According to HSE06, BrCl (C2/m) has a calculated min. direct gap of 1.53 eV.
At the PBEsol on HSE06 bands + SOC level, zinc-blende ZnO (+2% biaxial strain in the (001) plane) shows a 300 K electron mobility averaged over x, y and z of 315.8 cm²/(V s), a mean mobility of electrons parallel to the strained plane at room temperature of 314.5 cm²/(V s) and a μ_e,⊥(300 K) along the strain-plane normal of 318.4 cm²/(V s). In the lab, unstrained ZnO (wurtzite, P63mc) shows an electron mobility of 200 cm²/(V s) (bulk).
According to r²SCAN+U, hexagonal AlIn2FeO6 (P-6m2, no. 187) has a mass per unit volume of 5.98 g cm⁻³ and a ΔE vs. competing phases of 27 meV atom⁻¹.
According to PBEsol+DMFT at 600 K with a fixed double counting, paramagnetic, Mn5Co3Sb4 (P-43m) (double counting: fixed, kelvin: 600) has an E_g (DMFT, paramagnetic) of 0.0 eV, a largest persistent on-site moment along one axis in the paramagnetic DMFT solution of 3.6 μ_B and a highest DMFT-calculated instantaneous local moment along the quantization axis of 3.78 μ_B.
According to an optimally tuned hybrid (PBE-based, with a spin-orbit correction), hexagonal CdLiBO3 (P-6, no. 174) has an offset of the lowest direct gap above the band gap, calculated with the optimally tuned hybrid of 0.30 eV.
According to r²SCAN, monoclinic VCdTlO4 (Cc, no. 9) has a mass per unit volume of 5.69 g cm⁻³, a ΔE vs. competing phases of 32 meV atom⁻¹ and an energy of cohesion of 4.62 eV/atom.
At the HSE06 level, CuC4N3 (Ima2) shows a calculated band gap of 4.0 eV.
According to r²SCAN, of the electrons alone, at long wavelengths, orthorhombic BaCsSb (Pnma, no. 62) has an index of refraction (n) of 2.523 and a refractive index anisotropy (Δn) of 0.055.
According to r²SCAN+U+rVV10, Rb2NiMnCl6 (P4/mmm) has a mass per unit volume of 3.45 g cm⁻³ and a ΔE vs. competing phases of 21 meV atom⁻¹.
According to rev-vdW-DF2, orthorhombic ordered Ta0.5Nb0.5P (Imm2, no. 44) has a G_VRH of 114.5 GPa and an isotropic Young's modulus in the Voigt–Reuss–Hill (VRH) scheme of 288.2 GPa.
According to PBE, monoclinic Eu2O2Br (C2/m, no. 12) has a mass per unit volume of 6.51 g cm⁻³, a ΔE vs. competing phases of -128 meV atom⁻¹, an energy of cohesion of 5.06 eV/atom and a D(E_F) of 2.05 per eV per atom.
At the r²SCAN level, tetragonal Zn4Lu3 (I4/mmm, no. 139) shows a calculated band gap of 0.0 eV.
According to HSE06 with spin-orbit coupling, monoclinic AlSe2H (Pm, no. 6) has an α_R (VBM, HSE06) of 0.50 eV Å, an overall single-axis fraction of the CBM spin texture (HSE06) of 96 %, a difference between the minimum direct gap and the fundamental gap (HSE06+SOC) of 0.17 eV, an overall weight of one spin axis in the VB-edge spin texture with the HSE06 hybrid functional of 95 % and a valley splitting at the valence band maximum (HSE06) of 0.000 meV.
According to r²SCAN, tetragonal CuCaS2 (P4/mmm, no. 123) has an average band velocity magnitude at E_F of 7.295 10⁵ m/s.
At the HSE06 level, triclinic BiLi11O8 (P-1, no. 2) shows a calculated min. direct gap of 3.40 eV.
At the PBE level, tetragonal ordered Ge0.75Si0.25 (P-4m2, no. 115) shows a calculated lowest direct bandgap of 0.413 eV.
According to PBE, orthorhombic KB2F7 (P21212, no. 18) has a net magnetic moment μ of 0.0 μB per atom.
At the PBE level, TbCr2B6 (Immm) shows a mass per unit volume of 6.58 g cm⁻³, a ΔE vs. competing phases of 5 meV atom⁻¹ and a D(E_F) of 0.46 per eV per atom.
According to r²SCAN, Na2(NO2)(NO3) (P1) has a static ε_r of 7.
According to PBEsol, quasi-harmonic to first order, SrErMg2 (P4/mmm) has an α_L (directional mean, 300 K, PBEsol) of 17.9 10⁻⁶/K, a DFT-PBEsol average linear TEC in the range 300–1000 K of 18.4 10⁻⁶/K, a mode-averaged Grüneisen parameter at room temperature calculated with the PBEsol functional of 1.17 and a PBEsol thermal pressure coefficient at room temperature of 1.60 MPa/K.
According to r²SCAN, monoclinic V2CuO4 (C2/m, no. 12) has a net magnetic moment μ of 0.4 μB per atom.
At the HSE06 level, CuBS2 (I-42d) shows a mean atomic volume of 14 Å³ per atom.
At the r²SCAN level, tetragonal Rh5Tc (P4/mmm, no. 123) shows a net magnetic moment μ of 0.0 μB per atom.
According to r²SCAN+rVV10, cubic PdSiSe (P213, no. 198) has a mass per unit volume of 6.70 g cm⁻³, a ΔE vs. competing phases of 165 meV atom⁻¹ and an energy of cohesion of 4.42 eV/atom.